crystal	symmetry	theory	remark	result
t-barium tetrafluorostannate	-	r²SCAN	-	magnetic moment per formula unit 0.00 μB
Ti3Mn4AlH	Pmmm	PBEsol	-	M_tot per f.u. 3.43 Bohr magnetons
La4310	I4/mmm, No. 139	r²SCAN	the magnetic order is undecided	M_tot per f.u. 0.90 Bohr magnetons
LuAl3SiC4	P3m1, No. 156	HSE06	-	total magnetic moment 0.00 μB/formula unit
Na3Nb3MoTe8	P6_3/mmc, No. 194	r²SCAN+rVV10	-	total spin moment 0.00 μB/formula unit
Cs2Hg3In3	P-6m2, No. 187	r²SCAN	-	magnetic moment 0.00 μB/formula unit
Bi7Cu8TcO8Se8	P4mm, No. 99	r²SCAN	the magnetic order is undecided	net magnetic moment 4.00 μB per formula unit
nickel stannate	R3c, No. 161	HLE16	not the ground state	total magnetic moment per formula unit 2.0 μB
RbCrSnSe4	P1, No. 1	PBEsol	another spin order may be lower	magnetic moment 2.89 μB per formula unit
NaMnSb	P4/nmm	r²SCAN+rVV10	-	total spin moment 0.00 μB per formula unit
BaPtCuAl5	Imm2, No. 44	r²SCAN	-	total magnetization 0.00 μB per formula unit
ZrCo2Sn	I4/mmm, No. 139	HSE06	another spin order may be lower	net magnetic moment 2.27 μB per formula unit
PtVO4	Cmmm, No. 65	r²SCAN+U	-	total magnetic moment per formula unit 0.00 μB
Zn2AsI	I-42d, No. 122	r²SCAN+rVV10	-	total magnetization 0.00 μB per formula unit
Tl2HgTe2	Pbam, No. 55	r²SCAN+rVV10	-	net moment 0.00 μB/formula unit
ScGa3N4	Cm, No. 8	HSE06	-	M_tot per f.u. 0.00 Bohr magnetons
orthorhombic copper germanate	-	PBEsol	in its own antiferromagnetic order	total magnetic moment 0.00 μB per formula unit
B1 neodymium monosulfide	-	LDA	other calculations of this phase find no net moment	net moment 3.78 μB/formula unit
MnCuAl2	P4/mmm, No. 123	r²SCAN	-	total magnetic moment per formula unit 0.00 μB
Y2OsC2	Pnma	r²SCAN	-	total magnetic moment 0.00 μB per formula unit
glaucochroite (CaMnSiO4)	-	r²SCAN+U	-	magnetic moment 0.00 μB per formula unit
ternary skutterudite Ge3Ir2S3	R-3, No. 148	r²SCAN+rVV10	-	magnetic moment per formula unit 0.00 μB
RbCoF4	P4/mmm, No. 123	HSE06	-	magnetic moment per formula unit 0.00 μB
La2Ni2Te5	C2/m, No. 12	r²SCAN+rVV10	-	total magnetization 0.00 μB per formula unit
InSnSb	P3m1, No. 156	r²SCAN+rVV10	-	total magnetization 0.00 μB per formula unit
Y2CrNiSi2C	Cm, No. 8	r²SCAN	-	magnetic moment 1.46 μB/formula unit
WV2S2Se4	P3m1, No. 156	LDA	other calculations of this phase find no net moment	total magnetization 1.64 μB per formula unit
lanthanum oxyiodide	P4/nmm, No. 129	r²SCAN	-	magnetic moment per formula unit 0.00 μB
Ta2Cr3Al	R-3m, No. 166	r²SCAN	-	magnetic moment per formula unit 0.00 μB
SrGa2O4	Pnma	r²SCAN	-	M_tot per f.u. 0.00 Bohr magnetons
AgCaF5	P-1, No. 2	r²SCAN	-	M_tot per f.u. 0.00 Bohr magnetons
SrErAgSe3	Cmcm, No. 63	r²SCAN+rVV10	4f moments left out	net magnetic moment 0.00 μB per formula unit